{"compound": "Hf₅GaN₄", "space_group": "I4/m, tetragonal", "system": "under an applied pressure of 6 GPa", "method": "PET-MAD-S 1.6 (machine-learned potential)", "volume [Å³/atom]": 12.8}
{"compound": "Ca6Mg2In", "space_group": "P-3m1", "method": "r²SCAN", "interband ε2 (3 eV)": 4.1, "interband ε2 (5 eV)": 2.7}
{"compound": "Ho2Be2SiO7", "space_group": "P-421m", "system": "at 300 K", "method": "r²SCAN", "lattice thermal conductivity (a) [W/(m K)]": 6.8, "lattice thermal conductivity (b) [W/(m K)]": 6.8, "lattice thermal conductivity (c) [W/(m K)]": 8.4}
{"compound": "SrMgPdAg", "space_group": "R3m, rhombohedral", "method": "r²SCAN", "interband ε2 (3 eV)": 4.9, "interband ε2 (5 eV)": 2.4}